DFT results

Q: What does r2SCAN with spin–orbit coupling give for TiVMnCo [F4̄3m]?
A: The total spin magnetisation (μ₀M_spin) is 0.25 T.